First-principles data

crystal, symmetry, system, theory, remark, result
Mo3Co2Cu3, "P-62m, #189", -, MACE-MPA-0 (machine-learned potential), -, frequency of the lowest Γ-point optical mode (negative values denote imaginary frequencies) 77.76 cm⁻¹
BaLaAgS3, Cmcm, +3% uniaxial strain along [001], r2SCAN, -, frequency of the lowest Γ-point optical mode (negative values denote imaginary frequencies) 47.59 cm⁻¹
C15 TiCr2, -, +3% (001) biaxial strain, HSE06, -, frequency of the lowest Γ-point optical mode (negative values denote imaginary frequencies) 225.2 cm⁻¹
ordered Hf0.25Ti0.75O2, "C222, #21", -, r2SCAN, -, frequency of the lowest Γ-point optical mode (negative values denote imaginary frequencies) 76.43 cm⁻¹; direction-averaged lattice contribution to the thermal conductivity at room temperature 4.230 W/(m·K); Tr(κ_L)/3 at room temperature with zero isotopic mass variance 4.234 W/(m·K)
NiMoO3, "R-3, #148", "+2% biaxial strain in (0001), no Poisson relaxation", PET-OMat-S (machine-learned potential), doubtful: it relaxed to a cell whose proportions differ from the given one's by over 8%, frequency of the lowest Γ-point optical mode (negative values denote imaginary frequencies) -41.94 cm⁻¹
CsVBr6, "C2/m, #12", -, PET-OMat-S (machine-learned potential), -, frequency of the lowest Γ-point optical mode (negative values denote imaginary frequencies) 27.07 cm⁻¹
Ca2Ti2SnSiO10, "C2, #5", +2.25% (010) biaxial strain, PBEsol, -, frequency of the lowest Γ-point optical mode (negative values denote imaginary frequencies) -186.0 cm⁻¹
YTi2N3, I4/mmm, at 3 GPa, HSE06, -, frequency of the lowest Γ-point optical mode (negative values denote imaginary frequencies) 187.2 cm⁻¹
MgPbSnS3, "P3m1, #156", -, MACE-MPA-0 (machine-learned potential), -, frequency of the lowest Γ-point optical mode (negative values denote imaginary frequencies) 44.72 cm⁻¹
Ta4Al3, "P6/mmm, #191", -, PET-MAD-S 1.6 (machine-learned potential), -, frequency of the lowest Γ-point optical mode (negative values denote imaginary frequencies) 90.79 cm⁻¹
La2NiZn, Amm2, +3% biaxial strain in the (001) plane, PET-OMat-S (machine-learned potential), -, frequency of the lowest Γ-point optical mode (negative values denote imaginary frequencies) 51.14 cm⁻¹
fluorite-type PtSn2, -, -, r2SCAN, -, frequency of the lowest Γ-point optical mode (negative values denote imaginary frequencies) 129.4 cm⁻¹
Au2CdSiS3Te, "Cm, #8", -, PET-MAD-S 1.6 (machine-learned potential), -, frequency of the lowest Γ-point optical mode (negative values denote imaginary frequencies) 37.74 cm⁻¹
Cs6Te2SeS, "P3, #143", -, r2SCAN, -, frequency of the lowest Γ-point optical mode (negative values denote imaginary frequencies) 39.80 cm⁻¹; average high-frequency dielectric constant 3.653; polarization-averaged long-wavelength refractive index 1.911; optical anisotropy Δn (n_e − n_o) 0.034
Ba2NaAuO4, "P4/mmm, #123", -, CAM-B3LYP, -, frequency of the lowest Γ-point optical mode (negative values denote imaginary frequencies) 65.48 cm⁻¹
Ba2AlAu, "P3m1, #156", -, MACE-MPA-0 (machine-learned potential), -, frequency of the lowest Γ-point optical mode (negative values denote imaginary frequencies) 25.13 cm⁻¹